DFT results

formula	symmetry	system	theory	remark	result
amorphous Ge38As32S30	-	-	r²SCAN+rVV10	a learned potential made the glass	ρ 4.23 g/cm^3
RbKN6	I422	-	HSE06	-	mass density 2.375 g/cm^3; mean nearest-neighbour distance 1.649 Å; unit-cell parameter a 6.273 Å; unit-cell edge length c 7.414 Å; K–neighbour distance averaged over the 8 closest atoms 3.073 Å; Rb–neighbour distance averaged over the 8 closest atoms 3.073 Å
a-Hf-Ge-Si-O (cation ratio Hf:Ge:Si = 58:30:12)	-	-	r²SCAN+rVV10	a learned potential made the glass	ρ 6.76 g/cm^3
AuNbSbTe4	R3m, no. 160	-	r²SCAN+rVV10	-	mass density 7.82 g/cm^3; formation energy ΔEcp relative to the most competing phases 109 meV atom⁻¹; cohesive energy of the solid 3.54 eV atom⁻¹; DOS at the Fermi level 0.58 per eV per atom
BaZnIrO5	C2/c, no. 15	-	r2SCAN	-	mass density 7.08 g/cm^3
amorphous Co81B14W5	-	-	r2SCAN	a learned potential made the glass	ρ 9.37 g/cm^3
Ba3Zn2O5	P-1, no. 2	-	r2SCAN	-	mass density 5.86 g/cm^3; formation energy ΔEcp relative to the most competing phases 27 meV atom⁻¹; cohesive energy of the solid 4.68 eV atom⁻¹
W3P	I-42m, no. 121	-	PBEsol	-	mass density 16.79 g/cm^3; formation energy ΔEcp relative to the most competing phases 56 meV atom⁻¹; DOS at the Fermi level 0.57 per eV per atom
Sr3Al2O6	C2/c, no. 15	-	r2SCAN	-	mass density 4.34 g/cm^3; formation energy ΔEcp relative to the most competing phases 48 meV atom⁻¹; cohesive energy of the solid 5.86 eV atom⁻¹
Mg3BiAs2P	P3m1, no. 156	-	r²SCAN+rVV10	-	mass density 4.38 g/cm^3; formation energy ΔEcp relative to the most competing phases 181 meV atom⁻¹; cohesive energy of the solid 2.93 eV atom⁻¹; DOS at the Fermi level 0.10 per eV per atom
Sc3InO	P63/mmc, no. 194	-	r2SCAN	-	mass density 5.01 g/cm^3; formation energy ΔEcp relative to the most competing phases -22 meV atom⁻¹; cohesive energy of the solid 5.08 eV atom⁻¹; DOS at the Fermi level 0.59 per eV per atom
Fe-B-Si amorphous alloy (16 at.% B and 10 at.% Si, balance Fe)	-	-	r2SCAN	a learned potential made the glass	ρ 7.05 g/cm^3
Lu3Au3Bi4	I-43d, no. 220	-	r²SCAN+rVV10	-	mass density 13.15 g/cm^3; formation energy ΔEcp relative to the most competing phases 78 meV atom⁻¹; cohesive energy of the solid 4.15 eV atom⁻¹
MgZr4Co5	P4/mmm, no. 123	-	PBEsol	-	mass density 7.479 g/cm^3; mean nearest-neighbour distance 2.677 Å; unit-cell parameter a 3.135 Å; unit-cell edge length c 15.45 Å; mean distance between the zirconium site and the 8 closest atoms 2.695 Å
Fe13Ge3	Pm-3m, no. 221	-	r2SCAN	-	mass density 8.14 g/cm^3; formation energy ΔEcp relative to the most competing phases 31 meV atom⁻¹; cohesive energy of the solid 4.55 eV atom⁻¹; DOS at the Fermi level 0.65 per eV per atom
Ti2MnCoPt2Ga2	P-4m2	-	r2SCAN	-	mass density 10.7 g/cm^3
amorphous hafnium barium oxide (Hf0.61Ba0.39O1.61)	-	-	r²SCAN+rVV10	a learned potential made the glass	ρ 7.39 g/cm^3
W-Cu-P amorphous alloy (15 at.% Cu and 5 at.% P, balance W)	-	-	r2SCAN	a learned potential made the glass	ρ 16.95 g/cm^3; average CN 12.5; mean bond length ⟨d⟩ 2.818 Å; formation energy per atom 0.380 eV atom⁻¹
a-Te-Ge-Se-Sn (28 at.% Ge, 21 at.% Se and 6 at.% Sn, balance Te)	-	-	r²SCAN+rVV10	a learned potential made the glass	ρ 5.24 g/cm^3
AuRuO2	P-1, no. 2	-	r2SCAN	-	mass density 10.96 g/cm^3; formation energy ΔEcp relative to the most competing phases 261 meV atom⁻¹; cohesive energy of the solid 4.48 eV atom⁻¹; DOS at the Fermi level 0.15 per eV per atom
amorphous In63Sn37 oxide	-	-	r²SCAN+rVV10	a learned potential made the glass	ρ 6.77 g/cm^3
CaPtSn	F-43m	-	r2SCAN	-	mass density 8.03 g/cm^3; formation energy ΔEcp relative to the most competing phases 193 meV atom⁻¹; cohesive energy of the solid 4.48 eV atom⁻¹; DOS at the Fermi level 0.73 per eV per atom
Ag3PtSbTe4	P21, no. 4	spin-unpolarized	r²SCAN+rVV10	-	mass density 8.49 g/cm^3; cohesive energy of the solid 3.33 eV atom⁻¹; DOS at the Fermi level 0.207 per eV per atom
Cd2SnGeP4	I-4, no. 82	-	r2SCAN	-	mass density 4.68 g/cm^3; formation energy ΔEcp relative to the most competing phases 4 meV atom⁻¹; cohesive energy of the solid 3.02 eV atom⁻¹
In5As4P	P21, no. 4	-	r2SCAN	-	mass density 5.39 g/cm^3; formation energy ΔEcp relative to the most competing phases 9 meV atom⁻¹; cohesive energy of the solid 3.06 eV atom⁻¹
ScMnC2	Amm2	-	r2SCAN	-	mass density 4.65 g/cm^3; formation energy ΔEcp relative to the most competing phases 75 meV atom⁻¹; cohesive energy of the solid 5.94 eV atom⁻¹; DOS at the Fermi level 0.21 per eV per atom
Ti6HgTl	Pm-3, no. 200	-	r2SCAN	-	mass density 8.12 g/cm^3; formation energy ΔEcp relative to the most competing phases 2 meV atom⁻¹; cohesive energy of the solid 3.94 eV atom⁻¹; DOS at the Fermi level 0.52 per eV per atom
Pt4Cu5	I4/mmm, no. 139	-	r2SCAN	-	mass density 15.29 g/cm^3; formation energy ΔEcp relative to the most competing phases 40 meV atom⁻¹; cohesive energy of the solid 4.83 eV atom⁻¹; DOS at the Fermi level 0.66 per eV per atom
W-Ni-Si amorphous alloy (28 at.% Ni and 14 at.% Si, balance W)	-	-	r2SCAN	a learned potential made the glass	ρ 15.0 g/cm^3
Lu2AsBi	R-3m, no. 166	-	r2SCAN	-	mass density 10.09 g/cm^3; mean nearest-neighbour distance 2.921 Å; unit-cell parameter a 4.167 Å; unit-cell edge length c 20.81 Å; mean distance between the lutetium site and the 6 closest atoms 2.969 Å
Ti5Rh4Al	P4/mmm	-	r2SCAN	-	mass density 7.495 g/cm^3; mean nearest-neighbour distance 2.679 Å; unit-cell parameter a 3.198 Å; unit-cell edge length c 14.68 Å; mean distance between the rhodium site and the 14 closest atoms 2.868 Å
BeB2S4	I-42m, no. 121	-	r2SCAN	-	mass density 2.70 g/cm^3; formation energy ΔEcp relative to the most competing phases 95 meV atom⁻¹; cohesive energy of the solid 4.61 eV atom⁻¹